Calculated properties

compound  space group  case  functional  remark  result
AsBaCaMgP  Cmc21  holes  r2SCAN+SOC  The undoped crystal's own electrons and holes change the coefficient by 10 μV/K or more up to 10¹⁸ per cm³ at 900 K, and the second set's often at heavier doping and lower temperature too. Those values hang on the gap, and on giving electrons and holes the same relaxation time. r2SCAN usually makes a gap too narrow. HSE06 gives these bands a gap of 1.29 eV  largest ratio of power factor to scattering time at 300 K 4.8 ×10¹⁰ W/(m K² s); largest ratio of power factor to scattering time at 600 K 13 ×10¹⁰ W/(m K² s); largest ratio of power factor to scattering time at 900 K 22 ×10¹⁰ W/(m K² s)
rubidium bismuth neptunium telluride (Rb3BiNp2Te6)  C2/m  -  r2SCAN+rVV10 shifted to the HSE06 gap  -  long-wavelength index of refraction 2.61; electronic contribution to the dielectric constant 6.80; 589 nm refractive index 2.97; double refraction at long wavelengths 0.281; Δn at 589 nm 0.590; direct absorption edge (α = 1 μm⁻¹) 2.36 eV
intermetallic LaYPd2In4  Amm2  -  r2SCAN  -  La-5d N(E_F) per eV per La atom 1.01; La-4f N(E_F) per eV per La atom 0.060; Y-4d N(E_F) per eV per Y atom 0.99; Pd-4d N(E_F) per eV per Pd atom 0.14; In-5s N(E_F) per eV per In atom 0.055; In-5p N(E_F) per eV per In atom 0.44
Au4SnSb  P4mm  -  HSE06  -  formation energy from the elements -0.02 eV/atom
iron tungsten nitride (FeWN2)  P63/mmc  -  r2SCAN  -  crystallographic density D_x 11.32 g cm⁻³; E_coh per atom 5.96 eV/atom
magnesium cadmium selenide (MgCd2Se3)  Cc  -  r2SCAN0  -  calculated energy band gap 3.13 eV
silver palladium tin fluoride (Ag2PdSnF8)  P-1  (110)-oriented surface, terminated by F over F and F, from the bulk band edges  HSE06  -  surface ionization potential (IP) 7.84 eV
intermetallic CaLaInGa  F-43m  -  r2SCAN  -  color coordinate L* 86; a* value -4; colour coordinate b* 0.00; chroma C* 4